First-principles data

DFT-r2SCAN gives Gd3Co3Ga (Cmcm) a highest magnetic moment on any atom of 7.25 μB, a volume magnetization μ_0M of 1.59 T, a spin polarization ratio at the Fermi energy (absolute value) of 8 % and a lowest energy among non-FM spin configurations, referenced to FM of -67 meV per magnetic atom.
DFT-r2SCAN predicts that Zr5SnSb2 (I4/mcm) has a real part ε_1 of the complex permittivity for 633 nm light of 0.46 and an ε_2 at 633 nm of 15.